1. Al3CuNb2 (P63/mmc, hexagonal): DFT (r2SCAN) energy above hull 0.0 meV/atom, cohesive energy 5.07 eV/atom, states at Fermi level 0.22 per eV per atom, unenhanced Sommerfeld coefficient 3.18 mJ/(mol K²), density 6.06 g/cm³